Formula; Space group; Functional; Result
SnIn₃Al₄Cu₄Sc₄; Immm; DFT (PBEsol); "volume of the unit cell (32 atoms) 557.2 Å³; volume per atom 17.41 Å³"
Ga; Cmce; PET-OMAD-S (machine-learned potential); "volume of the unit cell (8 atoms) 152.7 Å³; volume per atom 19.08 Å³"
double perovskite WCdBa₂O₆; Fm-3m; DFT (LDA); "volume of the unit cell 558.4 Å³; number of atoms in the cell 40"
V₅Al intermetallic; Cmmm; hybrid DFT (HSE06); volume of the unit cell (12 atoms) 161.0 Å³
LuCuTe₂ (lutetium copper telluride); R3m; r²SCAN+rVV10; volume of the unit cell (hexagonal axes, 12 atoms) 332.4 Å³
BiGeTe3; R-3; r²SCAN+rVV10; "volume of the unit cell (hexagonal axes, 30 atoms) 1018 Å³; volume per atom 33.92 Å³"
Zn₅S₃Se₂; I-4m2; DFT (r2SCAN); "volume of the unit cell 415.8 Å³; number of formula units Z 2"
Ba₂BiCoO₆ (barium bismuth cobalt oxide); I4/mmm; hybrid DFT (HSE06); volume of the unit cell (Z = 2) 279.8 Å³
InSr₂O₃Cl; P4/nmm; DFT (r2SCAN); "volume of the unit cell 244.2 Å³; number of formula units Z 2"
Sc₂Ge₂S₅; P-3m1; DFT (LDA); "volume of the unit cell 174.4 Å³; number of formula units Z 1"
Cd2ZnS3; Cmc21; DFT (r2SCAN); "volume of the unit cell 557.5 Å³; number of atoms in the cell 24"
V2CAs2; R-3m; rev-vdW-DF2; volume of the unit cell (hexagonal axes, Z = 3) 221.4 Å³
Mn₃Pd₂Ge₄ (manganese palladium germanide); Pm; DFT (r2SCAN); volume of the unit cell (9 atoms) 146.4 Å³
Co₆PdPt intermetallic; Fm-3m; DFT (r2SCAN); "volume of the unit cell 387.2 Å³; number of formula units Z 4; volume per atom 12.10 Å³"
Ti₂GeO₆; C2; hybrid DFT (HSE06); "volume of the unit cell 198.0 Å³; number of atoms in the cell 18; volume per atom 11.00 Å³"
Y₃Al₂ intermetallic; P4₂/mnm; DFT (r2SCAN); volume of the unit cell (Z = 4) 521.2 Å³